r²SCAN with HSE06 band edges predicts that a manganese dopant on a gallium site (MnGa) in Ag2Ga2Se3S (C2, no. 5) (remark: further charges may be stable) has a unpaired electrons (charge 0) of 4 and a unpaired electrons (charge -1) of 5. r²SCAN with HSE06 band edges gives a vacant oxygen site (VO) in BaSr2GaO4F (I4/mcm, no. 140) (remark: further charges may be stable) a unpaired electrons (charge +2) of 0.00, a unpaired electrons (charge +1) of 1 and a unpaired electrons (charge 0) of 0.00. r²SCAN with HSE06 band edges gives a calcium antisite on the zirconium site (CaZr) in CaZr2TeO8 (Cmmm, no. 65) a unpaired electrons (charge 0) of 0.00, a unpaired electrons (charge -1) of 1 and a unpaired electrons (charge -2) of 0.00. r²SCAN with HSE06 band edges predicts that a europium dopant on a barium site (EuBa) in Ba2ZrTiO6 (Fm-3m, no. 225) has a unpaired electrons (charge +1) of 6 and a unpaired electrons (charge 0) of 7. r²SCAN with HSE06 band edges gives a zinc dopant on a copper site (ZnCu) in Na2CuH3 (Cmce, no. 64) a unpaired electrons (charge +1) of 0.00, a unpaired electrons (charge 0) of 1 and a unpaired electrons (charge -1) of 0.00. r²SCAN with HSE06 band edges gives a fluorine dopant on an oxygen site (F_O) in SrSnV2O8 (C2/c, no. 15) (Wyck. 8f, x/a = 0.04, y/b = 0.28, z/c = 0.09) a unpaired electrons (charge +1) of 0.00 and a unpaired electrons (charge 0) of 1. r²SCAN with HSE06 band edges predicts that Ga on Ge's site in KGeO(PO4) (Pna21) (site 4a at 0.13 0.5 0.56) has a unpaired electrons (charge +1) of 0.00, a unpaired electrons (charge 0) of 1 and a unpaired electrons (charge -1) of 0.00. r²SCAN+rVV10 with HSE06 band edges predicts that a vacant tellurium site (VTe) in AgGaTeSe (Cc, no. 9) has a unpaired electrons (charge +2) of 0.00, a unpaired electrons (charge 0) of 0.00, a unpaired electrons (charge -1) of 1 and a unpaired electrons (charge -2) of 0.00. r²SCAN with HSE06 band edges gives an aluminum dopant on a germanium site (AlGe) in K3Ge(OH)S3·H2O (P-1, no. 2) (remark: further charges may be stable) a unpaired electrons (charge 0) of 1 and a unpaired electrons (charge -1) of 0.00. r²SCAN with HSE06 band edges gives a nitrogen dopant on an oxygen site (NO) in double perovskite Sr2ZnMoO6 (I4/m, no. 87) (at (0, 0, 0.26) on a 4e lattice site) a unpaired electrons (charge +3) of 0.00, a unpaired electrons (charge +2) of 1, a unpaired electrons (charge +1) of 0.00 and a unpaired electrons (charge -1) of 0.00. r²SCAN with HSE06 band edges gives a lithium dopant on a strontium site (LiSr) in strontium gallium tantalate (I4/m, no. 87) a unpaired electrons (charge +1) of 0.00, a unpaired electrons (charge 0) of 1 and a unpaired electrons (charge -1) of 0.00. r²SCAN with HSE06 band edges predicts that a sulfur self-interstitial (S_i) in BaAg2S2 (P-3m1, no. 164) has a unpaired electrons (charge +1) of 1, a unpaired electrons (charge 0) of 0.00 and a unpaired electrons (charge -2) of 0.00. r²SCAN with HSE06 band edges predicts that a potassium dopant on a barium site (KBa) in BaZn2(AsO4)2 (P21/c, no. 14) has a unpaired electrons (charge +1) of 0.00, a unpaired electrons (charge 0) of 1 and a unpaired electrons (charge -1) of 0.00. r²SCAN with HSE06 band edges gives a nickel dopant on a tantalum site (NiTa) in calcium pyrotantalate (C2/m, no. 12) (remark: further charges may be stable) a unpaired electrons (charge +1) of 2, a unpaired electrons (charge -2) of 3 and a unpaired electrons (charge -3) of 2. r²SCAN with HSE06 band edges predicts that a magnesium antisite on the silver site (MgAg) in Ag2MgSnS4 (P-42m, no. 111) (remark: further charges may be stable) has a unpaired electrons (charge +1) of 0.00 and a unpaired electrons (charge 0) of 1. r²SCAN with HSE06 band edges predicts that interstitial Ge in CdGeN2 (Pna21) (remark: further charges may be stable) has a unpaired electrons (charge +4) of 0.00, a unpaired electrons (charge +3) of 1, a unpaired electrons (charge +2) of 0.00 and a unpaired electrons (charge +1) of 1.